First-principles data

DFT-r2SCAN predicts that Co2TaY (space group P4/mmm, no. 123) has a total magnetic moment of 0.00 μB/formula unit. HSEsol gives TcW7Lu15PbO48 (space group P1, no. 1) a net magnetic moment of 0.00 μB per formula unit. DFT-PBEsol gives Ca3BC2 (space group P4_2/mnm, no. 136) a net moment of 0.00 μB/formula unit. optB88-vdW predicts that CrPdO4 (space group I4_1md, no. 109) has a net magnetic moment of 1.92 μB per formula unit. r2SCAN+rVV10 predicts that RuMgO3 (space group Pnma, no. 62) (remark: another spin order may be lower) has a magnetic moment per formula unit of 2.0 μB. DFT-r2SCAN gives Co3MnTi2 (space group R-3m, no. 166) a total spin moment of 4.7 μB per formula unit. r2SCAN+rVV10 predicts that BiNaTeS (space group P2_1/m, no. 11) has a total spin moment of 0.00 μB/formula unit. PBE0 gives BaAg7Au8F32 (space group I422) a magnetic moment per formula unit of 1.00 μB. r2SCAN+U+rVV10 gives spinel cobalt manganite (remark: the magnetic order is undecided) a net magnetisation of 0.00 μB per formula unit. DFT-PBE predicts that CuBa2S (space group P-3m1, no. 164) has a magnetic moment per formula unit of 0.00 μB. DFT-PBE predicts that FeNiSi2O6 (space group R-3) (remark: another spin order may be lower) has a total magnetic moment of 6.0 μB/formula unit. DFT-PBE predicts that Ru3GdSi2 (space group P6/mmm, no. 191) has a net magnetisation of 6.40 μB per formula unit.